## EuHo₂S₄ in Pnma
DFT (r2SCAN) results
bulk modulus K: 64 GPa

## LiTaN₂ in R3̄m, temperature: 300, carriers: holes, doping: 19
r2SCAN's bands with HSE06's correction to the gap (with spin-orbit coupling) results
calculated Eg (with SOC): 2.08 eV

## SrLa2O4 in I-42d
hybrid DFT (HSE06) results
calculated minimum direct energy gap: 5.43 eV
calculated Eg (with SOC): 5.35 eV

## L10 MnPd in P4/mmm
HSEsol results
magnetization M: 0.00 μ_B/atom

## La₃Mg₄Si₄ in Immm
DFT (r2SCAN) results
rigidity modulus: 46.2 GPa
Young's modulus of elasticity: 112 GPa
Poisson's ratio: 0.21
mass density: 4.01 g cm⁻³
bulk modulus: 63.4 GPa
elastic anisotropy index Aᵁ: 0.10

## NiHg₈ in I4/mmm
DFT (PBEsol) results
mass density: 14.67 g cm⁻³
mean NN distance: 2.968 Å
lattice parameter a: 9.620 Å
c-axis lattice parameter: 4.068 Å
mean distance d_avg of the 12 nearest atoms from the Hg site: 3.114 Å

## V₂CoGa in P4/mmm, neutral Va_Ga defect, 32-atom simulation cell
DFT (PBEsol) results
electronic DOS in a window of about ±0.4 eV centered on the Fermi energy: 1.136 states/eV per atom

## CaGaB₃O₇ in Cmme
DFT (r2SCAN) results
rigidity modulus: 117 GPa
Young's modulus of elasticity: 291 GPa
Poisson's ratio: 0.25
mass density: 4.02 g cm⁻³
bulk modulus: 191 GPa
elastic anisotropy index Aᵁ: 0.34

## AlV₃O₉ in C2/c, Hᵢ defect, in the growth environment that most promotes this defect
r2SCAN with HSE06 band edges results
E_form at the VBM (q = +1): -2.10 eV
E_form at the VBM (q = 0): 0.64 eV
E_form at the VBM (q = -1): 5.30 eV

## NiSb₂F₈ in C2/c
r2SCAN+U results
magnetization M: 0.00 μ_B/atom

## rhombohedral ZnSnF₆(011̄2)/zinc-blende BN(110)
r2SCAN+rVV10 results
separation work: 0.790 J/m^2
d_min (film–substrate): 1.45 Å
interfacial dipole: 0.868 eV

## Ti₄AlAsN₂ in P6̄m2
DFT (r2SCAN) results
density of states at the Fermi energy: 0.44 per eV per atom